Computed values

## monoclinic Al₂ZnHf₂ (C2/m)
DFT-r2SCAN results
mean Bader charge on hafnium atoms: 1.17 e
mean Bader charge on zinc atoms: -1.88 e
mean Bader charge on aluminum atoms: -0.23 e